Calculated properties

[RPA+ on r2SCAN's orbitals] 4H-SiC, interstitial Pt diffusion, q = 0 (remark: this method missed its lab check): E_m in the (0 0 1) plane = 0.87 eV